Simulation summary

HISS gives substitutional Ge on the Al site in Hf-Nb-Al compound HfNb2Al2 [P4/mbm] (1 of 12 replaced) a N(E) within ~0.4 eV of EF of 0.412 states/eV per atom.

PBEsol predicts that neutral Co on the Sn site (11-fold site) in Co-Ga-Sn compound Co5Ga3Sn2 [P21/m] (calculated in a cell of 40 atoms) (remark: doubtful: it relaxed to a cell whose proportions differ from the given one's by over 8%) has a N(E) within ~0.4 eV of EF of 1.097 states/eV per atom, a DOS spin polarization near EF of -11.44 %, a total magnetization of the cell of 5.117 μB and a maximum spin magnetic moment on a single atom of 1.611 μB.

optB88-vdW predicts that ZrPt4STe9 [Cm] has a N(E) within ~0.4 eV of EF of 0.301 states/eV per atom.

AM05 predicts that Y6As2SbBi3 [C2/m] (-4.5% uniaxial strain along [100]) has a N(E) within ~0.4 eV of EF of 0.178 states/eV per atom.

r²SCAN+SOC gives substitutional As on the Si site in MgLaPdSi2 (magnesium lanthanum palladium silicide) [I-4m2] (1 of 10 replaced) a N(E) within ~0.4 eV of EF of 0.241 states/eV per atom.

WC predicts that the Fe-Co-Ni compound Fe8Co5Ni3 [P4mm] has a N(E) within ~0.4 eV of EF of 1.036 states/eV per atom, a DOS spin polarization near EF of -70.66 % and a maximum spin magnetic moment on a single atom of 2.792 μB.

rVV10 gives NbSe2 (niobium selenide) [P63/mmc] (remark: doubtful: the cell's symmetry or starting geometry may have kept it from a lower structure) a N(E) within ~0.4 eV of EF of 0.653 states/eV per atom.

HSE12s predicts that InGa2Te4 (indium gallium telluride) [I-4] has a N(E) within ~0.4 eV of EF of 0.449 states/eV per atom.

PBEsol+SOC gives Y2Ir6Al3B (yttrium iridium aluminum boride) [P-6m2] a N(E) within ~0.4 eV of EF of 0.531 states/eV per atom.

PBEsol predicts that the Cu-Au-In compound CuAu3In8 [Pm-3m] has a N(E) within ~0.4 eV of EF of 0.314 states/eV per atom and an ω_max(Γ) of the simulation cell of 165.5 1/cm.

HSE06 predicts that a neutral missing C atom in NbHf3CN2 [Imm2] (calculated in a cell of 35 atoms) has a N(E) within ~0.4 eV of EF of 0.343 states/eV per atom.

MS2 predicts that CaIn5O8 [F-43m] (at 15 GPa) has a N(E) within ~0.4 eV of EF of 0.078 states/eV per atom.

BEEF-vdW predicts that substitutional As on the S site (3-fold site) in U2FeS5 (uranium iron sulfide) [C2/c] (1 of 20 replaced) has a N(E) within ~0.4 eV of EF of 1.235 states/eV per atom, a DOS spin polarization near EF of 75.62 %, a total magnetization of the cell of 15.01 μB and a maximum spin magnetic moment on a single atom of 1.846 μB.

HSE06 gives substitutional Hf on the Sc site in Sc2TiB6 (scandium titanium boride) [P-31m] (1 of 12 replaced) a N(E) within ~0.4 eV of EF of 0.207 states/eV per atom.

rMS-RPBEl predicts that Mo2AlN (molybdenum aluminum nitride) [P-6m2] has a N(E) within ~0.4 eV of EF of 0.643 states/eV per atom.

AM05 gives the W-Mo-Ru compound WMo2Ru2 [Fmm2] a N(E) within ~0.4 eV of EF of 0.957 states/eV per atom.

r2SCAN predicts that Al4Ga2N3As3 [Cm] (+2% [010] uniaxial strain, lateral dimensions fixed) has a N(E) within ~0.4 eV of EF of 0.064 states/eV per atom, a strain energy Es of 3.392 meV per atom and a uniaxial stress σ (positive in tension) of 3.466 GPa.

MS-PBEl predicts that CuS [Fm-3m] has a N(E) within ~0.4 eV of EF of 0.519 states/eV per atom.

r2SCAN predicts that Lu6TaO12 (lutetium tantalum oxide) [R-3] has a N(E) within ~0.4 eV of EF of 0.476 states/eV per atom.

rev-vdW-DF2 predicts that Ti3Mo2WB6 (titanium molybdenum tungsten boride) [C2] has a N(E) within ~0.4 eV of EF of 0.238 states/eV per atom.

PBEsol predicts that a neutral C interstitial in V6PtAl [Pm-3] (32-atom cell) has a N(E) within ~0.4 eV of EF of 1.089 states/eV per atom.

PBEsol predicts that Co substituting for Cu (site 3 of 6) in AgCu2 [Cm] (1 in 24) has a N(E) within ~0.4 eV of EF of 0.373 states/eV per atom, a DOS spin polarization near EF of -17.78 %, a total magnetization of the cell of 1.351 μB and a maximum spin magnetic moment on a single atom of 1.400 μB.

r²SCAN+rVV10 gives Co substituting for Ni (site 1 of 3) in MnFe5Ni6 [P4/mmm] (16.7% Co) a N(E) within ~0.4 eV of EF of 0.670 states/eV per atom, a DOS spin polarization near EF of -58.48 %, a total magnetization of the cell of 24.18 μB and a maximum spin magnetic moment on a single atom of 3.721 μB.

BLYP predicts that the Fe-Ni-Ga compound Fe4NiGa2 [R-3m] has a N(E) within ~0.4 eV of EF of 0.584 states/eV per atom, a DOS spin polarization near EF of -10.74 % and a maximum spin magnetic moment on a single atom of 2.345 μB.